- 4H-strontium manganite (10-12) (No. 194), terminated by a half-occupied layer of O over Mn: r2SCAN+U γ_surf 1.32 J m-2
- ZrCu4Ag (F-43m), (211) surface: DFT-r2SCAN γ_surf 1.85 J m-2
- HfAuIn (001) (No. 63), 8.4 Å thick film: r2SCAN+SOC (remark: doubtful: it includes the strain energy of another functional's geometry) γ_surf 1.37 J m-2
- Nb₅Ge₃B (021) (No. 62): DFT-r2SCAN γ_surf 1.86 J m-2
- Zr₅FePt₂ (010) (No. 55), 10.3 Å thick film: HISS (remark: doubtful: it includes the strain energy of another functional's geometry) γ_surf 1.88 J m-2
- Fe₁₃Co₃ (101) (No. 123): DFT-r2SCAN γ_surf 2.61 J m-2
- Pt₂Al (012) (No. 62): DFT-r2SCAN γ_surf 1.78 J m-2
- ordered Sr₀.₅Ca₀.₅MnBiH (110) (No. 99): DFT-r2SCAN γ_surf 0.90 J m-2
- Zr₆O (10-10) (No. 162), terminated by 2 Zr over Zr₂O: DFT-r2SCAN γ_surf 1.84 J m-2
- Ti₂Cu₃Al (100) (No. 65), 8.3 Å thick film: BEEF-vdW (remark: doubtful: it includes the strain energy of another functional's geometry) γ_surf 1.58 J m-2
- Cd₅OS₄ (101) (No. 119): DFT-r2SCAN γ_surf 0.56 J m-2
- LaScRh₂Ga₂ (10-10) (No. 164), terminated by a half-occupied layer of LaSc over RhGa: DFT-r2SCAN γ_surf 1.65 J m-2